Calculated properties

Calculations on Cs2AgCdGaSe4 (Pbcn) (temperature: 300) with Boltzmann equation in PET-MAD, on a structure that the potential relaxed and DFT didn't yield an off-diagonal share of the lattice thermal conductivity at 300 K in an MLIP-based BTE calculation of 28.06 %, a proportion of heat-carrying phonon scattering due to 4-phonon interactions at 300 K (Peierls-Boltzmann equation, machine-learning force field) of 16.6 %, a phonon MFP at 50% of cumulative κL at 300 K from the Boltzmann transport equation with an MLIP of 11.2 nm, a phonon thermal conductivity along a at 300 K from the BTE with MLIP force constants of 0.47 W/m·K, a κL along b at 300 K (BTE, MLIP) of 0.50 W/m·K and a κph ∥ c (300 K, BTE, ML potential) of 0.42 W/m·K.
Calculations on CuPd3O4 (Pnnm) (temperature: 300) with Boltzmann equation in PET-MAD, on a structure that the potential relaxed and DFT didn't yield an off-diagonal share of the lattice thermal conductivity at 300 K in an MLIP-based BTE calculation of 1.00 %, a proportion of heat-carrying phonon scattering due to 4-phonon interactions at 300 K (Peierls-Boltzmann equation, machine-learning force field) of 8.0 %, a phonon MFP at 50% of cumulative κL at 300 K from the Boltzmann transport equation with an MLIP of 112.0 nm, a phonon thermal conductivity along a at 300 K from the BTE with MLIP force constants of 35.38 W/m·K, a κL along b at 300 K (BTE, MLIP) of 32.44 W/m·K and a κph ∥ c (300 K, BTE, ML potential) of 40.11 W/m·K.
With Boltzmann equation in PET-MAD, on a structure that the potential relaxed and DFT didn't, we obtain for ZnBe2N2 (P-3m1) (temperature: 300) an off-diagonal share of the lattice thermal conductivity at 300 K in an MLIP-based BTE calculation of 3.47 %, a proportion of heat-carrying phonon scattering due to 4-phonon interactions at 300 K (Peierls-Boltzmann equation, machine-learning force field) of 14.6 %, a phonon MFP at 50% of cumulative κL at 300 K from the Boltzmann transport equation with an MLIP of 6.1 nm, a phonon thermal conductivity along a at 300 K from the BTE with MLIP force constants of 13.89 W/m·K, a κL along b at 300 K (BTE, MLIP) of 13.89 W/m·K and a κph ∥ c (300 K, BTE, ML potential) of 4.66 W/m·K.
With Boltzmann equation in PET-MAD, on a structure that the potential relaxed and DFT didn't, we obtain for RbNaMgCl4 (Pnma) (temperature: 300) an off-diagonal share of the lattice thermal conductivity at 300 K in an MLIP-based BTE calculation of 30.81 %, a proportion of heat-carrying phonon scattering due to 4-phonon interactions at 300 K (Peierls-Boltzmann equation, machine-learning force field) of 14.5 %, a phonon MFP at 50% of cumulative κL at 300 K from the Boltzmann transport equation with an MLIP of 9.9 nm, a phonon thermal conductivity along a at 300 K from the BTE with MLIP force constants of 0.55 W/m·K, a κL along b at 300 K (BTE, MLIP) of 0.55 W/m·K and a κph ∥ c (300 K, BTE, ML potential) of 0.71 W/m·K.